the interface of CdSe with GaSb grown on GaSb(110) was studied in HSE06 with spin–orbit coupling (remark: this method failed a lab check: barrier for electrons), where its electron barrier from the first layer into the second equals 0.678 eV.